Calculated properties

r2SCAN meta-GGA predicts that Li2MnSnS4 (Pna21, no. 33) has a hydrostatic pressure coefficient of the energy gap of -33.4 meV/GPa, a calculated band-gap deformation potential dE_g/d ln V of 1.31 eV, a calculated change in the smallest direct energy gap per unit volumetric strain of 0.87 eV, a log-log slope of magnetic moment versus volume of 0.03 and a bulk modulus (K) of 39.3 GPa.